{"formula": "Pd6SiSe2", "sg": "P-62m, No. 189", "xc": "DFT-PBEsol", "magnetic moment [μB per atom]": 0.0}
{"formula": "YAu on BAs(110)", "xc": "r²SCAN with HSE06 band edges", "remark": "this method failed its lab check", "electron barrier [eV]": 1.44, "hole barrier [eV]": 0.32}
{"formula": "TaVNi6", "sg": "Cmmm", "xc": "HISS", "volume [Å³ per atom]": 11}
{"formula": "KNi2In9", "sg": "P6/mmm, No. 191", "xc": "DFT-PBEsol", "shear modulus [GPa]": 23, "Young's modulus [GPa]": 61}
{"formula": "Li2AgPaSe4", "sg": "P2/m", "xc": "DFT-HSE06", "calculated band gap [eV]": 1.1}
{"formula": "SrZn2N2", "sg": "P-3m1", "xc": "r²SCAN + spin-orbit coupling", "remark": "The undoped crystal's own electrons and holes change the coefficient by 10 μV/K or more up to 10¹⁸ per cm³ at 900 K, and the second set's often at heavier doping and lower temperature too. Those values hang on the gap, and on giving electrons and holes the same relaxation time. r2SCAN usually makes a gap too narrow. HSE06 gives these bands a gap of 1.65 eV", "undoped Seebeck coefficient (a, 600 K) [μV/K]": -514, "undoped Seebeck coefficient (a, 900 K) [μV/K]": -334, "undoped Seebeck coefficient (c, 600 K) [μV/K]": -619, "undoped Seebeck coefficient (c, 900 K) [μV/K]": -400}
{"formula": "GaAl3P4", "sg": "P-43m", "xc": "DFT-r2SCAN", "remark": "signs depend on the cell's orientation", "electrons' part of the Pockels coefficient (r41) [pm/V]": -1.45}
{"formula": "β-copper(II) pyrovanadate", "case": "(11-1)-oriented surface, terminated by CuO3 over CuO, from the bulk band edges", "xc": "DFT-r2SCAN", "surface ionization energy [eV]": 6.9}
{"formula": "α-germanium(IV) nitride", "case": "point defect Ge_i", "xc": "r²SCAN with HSE06 band edges", "transition level above valence band (+2/+1) [eV]": 2.76, "transition level below conduction band (+2/+1) [eV]": 1.03, "transition level above valence band (+1/0) [eV]": 3.10, "transition level below conduction band (+1/0) [eV]": 0.70, "transition level above valence band (0/-2) [eV]": 3.51, "transition level below conduction band (0/-2) [eV]": 0.29}
{"formula": "LiAg2RhBr6", "sg": "R3", "xc": "r²SCAN+rVV10", "formation energy [eV per atom]": -0.7}
{"formula": "Yb6Cl13", "sg": "C2/c", "xc": "DFT-r2SCAN", "magnetic moment [μB per atom]": 0.1}
{"formula": "CaRhGe3", "sg": "I4mm, No. 107", "xc": "DFT-r2SCAN", "volume [Å³ per atom]": 19}